Calculated properties

GeSeS (space group #14), S interstitial, under the most favorable growth conditions for the defect by r²SCAN+rVV10 with HSE06 band edges → formation energy with Fermi level in mid gap 0.75 eV
intermetallic SrIr2In2 (space group #139) by r2SCAN → states at Fermi level with spin-orbit coupling 0.41 per eV per atom